Calculated properties

Crystal  Symmetry  Theory  Remark  Result
Pt3Y2Si  Pc  PET-MAD, harmonic, on a structure that the potential relaxed and DFT didn't  -  MLIP ratio of the top to the bottom of the first phonon gap (1 if gapless) 1.62; zero-point vibrational energy (ZPVE) from a machine-learning interatomic potential 27.6 meV per atom; vibrational entropy at 298 K from a machine-learning potential 231.0 J/(mol K)
amorphous Co67B28C5  -  DFT (r2SCAN)  a learned potential made the glass  vibrational contribution to the entropy at 300 K 2.66 k_B per atom; energy of zero-point motion 57.5 meV per atom
RePbO4F  P-1  a learned potential, harmonic, at constant volume, on a structure that the potential relaxed and DFT didn't  -  MLIP harmonic C_V(298 K) 137.2 J/(mol K)
CuSr2Si3  Fmmm  DFT (r2SCAN)  -  energy above the ground-state hull 0.0 meV per atom; cohesive energy 4.13 eV per atom; DOS at E_F 0.13 per eV per atom; band-structure Sommerfeld coefficient γ_band 1.80 mJ/(mol K²); crystal density 3.96 g/cm^3
Ga3Zn8Ca3  Immm  DFT (r2SCAN)  -  energy above the ground-state hull 59 meV per atom; cohesive energy 2.20 eV per atom; DOS at E_F 0.34 per eV per atom; band-structure Sommerfeld coefficient γ_band 11.3 mJ/(mol K²); crystal density 5.49 g/cm^3
NdMg  Pm-3m  DFT (r2SCAN)  -  energy above the ground-state hull 0.0 meV per atom; DOS at E_F 1.08 per eV per atom; band-structure Sommerfeld coefficient γ_band 5.08 mJ/(mol K²); crystal density 4.74 g/cm^3
Nd4PmTm3Se8  R-3m  r2SCAN+rVV10  -  energy above the ground-state hull 7 meV per atom; DOS at E_F 0.44 per eV per atom; band-structure Sommerfeld coefficient γ_band 16.6 mJ/(mol K²); crystal density 7.83 g/cm^3
Al4Fe3  I4/mmm  PBEsol+DMFT  -  electronic specific heat coefficient 151.48 mJ/(mol K²)